{"compound": "MnFeB", "space_group": "Fmmm, orthorhombic", "method": "revTPSS", "crystal density [g/cm³]": 7.70, "electronic density of states at the Fermi level N(EF) [per eV per atom]": 0.83}
{"compound": "GeC", "space_group": "P-6m2", "method": "DFT (r2SCAN)", "crystal density [g/cm³]": 6.316, "average nearest-neighbor distance [Å]": 2.237, "cell length a [Å]": 3.057, "lattice parameter c [Å]": 2.750, "shortest Ge–X distance (X any atom) [Å]": 2.237}
{"compound": "Pb2Cd4HfO8", "space_group": "I4/mmm, tetragonal", "method": "DFT (r2SCAN)", "crystal density [g/cm³]": 8.48, "energy above the convex hull of competing phases [meV atom⁻¹]": 188, "E_coh per atom [eV atom⁻¹]": 4.18, "electronic density of states at the Fermi level N(EF) [per eV per atom]": 0.07}
{"compound": "Zr2CoGe2", "space_group": "C2/m", "method": "DFT (r2SCAN)", "crystal density [g/cm³]": 7.60, "energy above the convex hull of competing phases [meV atom⁻¹]": 3, "E_coh per atom [eV atom⁻¹]": 5.53, "electronic density of states at the Fermi level N(EF) [per eV per atom]": 0.36}
{"compound": "Ba2Ga3Ge", "space_group": "P-6m2, hexagonal", "method": "r²SCAN+rVV10", "crystal density [g/cm³]": 5.53, "energy above the convex hull of competing phases [meV atom⁻¹]": 32, "E_coh per atom [eV atom⁻¹]": 3.55, "electronic density of states at the Fermi level N(EF) [per eV per atom]": 0.53}
{"compound": "ZrSnPt2S8", "space_group": "C2/m, monoclinic", "method": "DFT (r2SCAN)", "crystal density [g/cm³]": 5.418, "average nearest-neighbor distance [Å]": 2.435, "cell length a [Å]": 12.13, "b-axis length [Å]": 7.178, "lattice parameter c [Å]": 7.372, "β angle of the conventional unit cell [degrees]": 125.1}
{"compound": "CrRh6Ag", "space_group": "P4/mmm, tetragonal", "method": "DFT (PBEsol)", "crystal density [g/cm³]": 11.88, "average nearest-neighbor distance [Å]": 2.622, "cell length a [Å]": 3.781, "lattice parameter c [Å]": 7.600, "average distance from the Ag site to its 12 nearest neighbors [Å]": 2.730}
{"compound": "NaSrTiTaN4", "space_group": "P4/nmm, tetragonal", "method": "DFT (r2SCAN)", "crystal density [g/cm³]": 5.54, "energy above the convex hull of competing phases [meV atom⁻¹]": 65, "E_coh per atom [eV atom⁻¹]": 5.63}
{"compound": "Au4Be3", "space_group": "Im-3m, cubic", "method": "DFT (r2SCAN)", "crystal density [g/cm³]": 13.78, "E_coh per atom [eV atom⁻¹]": 3.69, "electronic density of states at the Fermi level N(EF) [per eV per atom]": 0.29}
{"compound": "ZnH2", "space_group": "I-42d, tetragonal", "method": "DFT (r2SCAN)", "crystal density [g/cm³]": 3.12, "E_coh per atom [eV atom⁻¹]": 1.98}
{"compound": "Th2SiH2S", "space_group": "P-3m1, trigonal", "method": "DFT (r2SCAN)", "crystal density [g/cm³]": 8.13, "energy above the convex hull of competing phases [meV atom⁻¹]": -36, "E_coh per atom [eV atom⁻¹]": 5.18}
{"compound": "half-Heusler TaPtGa", "method": "DFT (r2SCAN)", "crystal density [g/cm³]": 13.58, "energy above the convex hull of competing phases [meV atom⁻¹]": -90, "E_coh per atom [eV atom⁻¹]": 6.18}
{"compound": "wadeite-type K2Si4O9", "experimental value": "K2Si4O9 (amorphous): density 2.387 g/cm³", "method": "DFT (r2SCAN)", "crystal density [g/cm³]": 3.08, "energy above the convex hull of competing phases [meV atom⁻¹]": -6, "E_coh per atom [eV atom⁻¹]": 5.90}
{"compound": "Cu2ZnSiSeS3", "space_group": "Cm, monoclinic", "method": "DFT (r2SCAN)", "crystal density [g/cm³]": 4.41, "energy above the convex hull of competing phases [meV atom⁻¹]": 10, "E_coh per atom [eV atom⁻¹]": 3.79}
{"compound": "CoGaAl2", "space_group": "Cm, monoclinic", "method": "DFT (r2SCAN)", "crystal density [g/cm³]": 5.30, "energy above the convex hull of competing phases [meV atom⁻¹]": 8, "E_coh per atom [eV atom⁻¹]": 4.01}
{"compound": "ZrV2N", "space_group": "P4/nmm, tetragonal", "method": "DFT (PBEsol)", "crystal density [g/cm³]": 6.749, "average nearest-neighbor distance [Å]": 2.187, "cell length a [Å]": 3.176, "lattice parameter c [Å]": 10.10, "mean first-shell distance at the V site [Å]": 2.550}
{"compound": "Ti6NbAl5", "space_group": "P2/m, monoclinic", "method": "DFT (r2SCAN)", "crystal density [g/cm³]": 4.362, "average nearest-neighbor distance [Å]": 2.779, "cell length a [Å]": 4.750, "b-axis length [Å]": 5.940, "lattice parameter c [Å]": 6.996, "β angle of the conventional unit cell [degrees]": 96.66}
{"compound": "YCoGe", "space_group": "P4/nmm, tetragonal", "method": "DFT (r2SCAN)", "crystal density [g/cm³]": 6.56, "energy above the convex hull of competing phases [meV atom⁻¹]": 7, "E_coh per atom [eV atom⁻¹]": 4.89, "electronic density of states at the Fermi level N(EF) [per eV per atom]": 0.32}
{"compound": "BiGa2S4", "space_group": "P4/nnc, tetragonal", "method": "DFT (r2SCAN)", "crystal density [g/cm³]": 4.53, "energy above the convex hull of competing phases [meV atom⁻¹]": -34, "E_coh per atom [eV atom⁻¹]": 3.54}
{"compound": "LiTiO(AsO4)", "space_group": "Pnma", "method": "DFT (r2SCAN)", "crystal density [g/cm³]": 3.78, "energy above the convex hull of competing phases [meV atom⁻¹]": -15, "E_coh per atom [eV atom⁻¹]": 5.26}
{"compound": "amorphous B37Li32Al31 oxide", "method": "r²SCAN+rVV10", "remark": "a learned potential made the glass", "mass per unit volume [g/cm³]": 2.359, "Young's modulus of elasticity [GPa]": 74.184, "cation coordination number (mean)": 3.779, "average bond distance [Å]": 1.737, "energy of formation [eV atom⁻¹]": -2.762}
{"compound": "amorphous Ge–Sb–Te (9 at.% Ge, 40 at.% Sb and 51 at.% Te)", "method": "r²SCAN+rVV10", "remark": "a learned potential made the glass", "mass per unit volume [g/cm³]": 5.839, "Young's modulus of elasticity [GPa]": 23.352, "mean coordination number": 2.753, "average bond distance [Å]": 2.865, "energy of formation [eV atom⁻¹]": 0.029}
{"compound": "TaFe5C", "space_group": "P4/mmm, tetragonal", "method": "DFT (r2SCAN)", "crystal density [g/cm³]": 9.35, "energy above the convex hull of competing phases [meV atom⁻¹]": 87, "E_coh per atom [eV atom⁻¹]": 5.67, "electronic density of states at the Fermi level N(EF) [per eV per atom]": 0.56}
{"compound": "RaOs2O6", "space_group": "P-31m, trigonal", "method": "DFT (r2SCAN)", "crystal density [g/cm³]": 8.19, "energy above the convex hull of competing phases [meV atom⁻¹]": -10, "E_coh per atom [eV atom⁻¹]": 5.50}